{"formula": "trigonal Al2Zn2MgSr", "sg": "#164", "xc": "r²SCAN", "DOS at the Fermi level [per eV per atom]": 0.35}
{"formula": "Sr2Ir3CuSn4", "sg": "P-4m2", "xc": "r²SCAN", "DOS at the Fermi level [per eV per atom]": 0.60}